Simulation summary

According to r2SCAN+rVV10, TaNb3Te8 in P-6m2 has a Ta magnetic moment of -0.44 μ_B.

According to LDA, Cd2OSe in P4/nmm (on the lattice of Ca2OSe) has a calculated energy gap of 0.00 eV.

According to r2SCAN, the (10-10) surface of BaZn3(BO3)2F2 in P-3 (ending in ZnF (out of ZnBF) over O, B (out of ZnBF) and O, from the bulk band edges) has a surface IP of 7.68 eV.

At the r2SCAN level, SrCu₂Au₃ in P6/mmm, No. 191 shows a bulk modulus B0 of 100 GPa.

At the r2SCAN level, MgAl₂SeS₂Te in P1, No. 1 shows an average electron effective mass of 0.38 mₑ.

According to HSE06 with spin–orbit coupling, valence-band holes in ZnGe₂F₆ in C2/c, No. 15 has a largest ratio of power factor to scattering time at 300 K of 6.8 ×10¹⁰ W/(m K² s), a largest ratio of power factor to scattering time at 600 K of 14 ×10¹⁰ W/(m K² s) and a largest ratio of power factor to scattering time at 900 K of 19 ×10¹⁰ W/(m K² s).

According to r2SCAN, a neutral Mn vacancy (6-fold site) in cubic Mn₇CdO₁₂ (supercell size: 40 atoms) has an average outward movement of the atoms coordinating the defect site of 0.141 Å and a largest displacement magnitude among host-lattice atoms of 0.692 Å.

According to r2SCAN, Nb₂GaAl in P2₁/m, No. 11 has a σ_abs/V for a small spherical nanoparticle in water at λ = 400–700 nm of 13 μm²/μm³ and a σ_abs/V for a small spherical nanoparticle in water at λ = 700–1350 nm of 4.9 μm²/μm³.

According to r2SCAN, LiPrO2 in P21/c (remark: 4f levels left out) has an energy above the hull (EAH) of 0.0 meV/atom and a ρ_calc of 5.87 g cm⁻³.

At the r2SCAN level, TiIr5Al4 in P4/mmm shows a ħω_p (intraband, unscreened) of 4.74 eV, a lowest of the three principal unscreened plasma energies of 4.62 eV, a solar absorptivity of the opaque material of 47 %, a light transmittance τv of a 10 nm layer of 30 %, a width of the energy range where the principal components of Re ε differ in sign of 0.00 eV and an interband ε2 averaged over 800–2500 nm of 23.

According to r2SCAN shifted to the HSE06 gap, BaTiO₃ in P2₁/m, No. 11 has a threshold energy for direct absorption of 1 per micrometer of 5.47 eV, a calculated offset of the absorption onset above the band gap of 0.20 eV, a threshold energy for direct absorption of 10 per micrometer of 5.68 eV, a coefficient of direct absorption for 589 nm light of 0.00 per μm and a photovoltaic efficiency limit of a 0.5 μm film from direct optical transitions of 0.0 %.

At the r2SCAN level, La₂RhAuZn in P2₁/m, No. 11 shows a reflectance at 450 nm of 49 %, a reflectance at 550 nm of 49 %, a reflectance at 633 nm of 52 % and a reflectance at 650 nm of 53 %.

At the r2SCAN level, KRaAmWO₆ in F4̄3m, No. 216 shows an Am magnetic moment of 5.27 μ_B and a W magnetic moment of 0.04 μ_B.

According to r2SCAN+rVV10, CsGaSb₂ in C2/c, No. 15 has a minimum Ga–Sb interatomic distance of 2.71 Å and a minimum Cs–Ga interatomic distance of 3.83 Å.

According to r2SCAN, Li₃Sc₃Ag₃Al₂Ga in Imm2, No. 44 ((001) plane strained biaxially by -0.5%) has a lowest q = 0 optical phonon frequency ν_opt (minus sign if imaginary) of 74.75 cm-1.

According to r2SCAN+rVV10 with HSE06 band edges, a Se antisite on the Ge site in In₂GeSe in I4̄2d, No. 122 (at the defect's most favorable μ limit) (remark: further charges may be stable) has an E_form (EF at midgap) of -0.28 eV.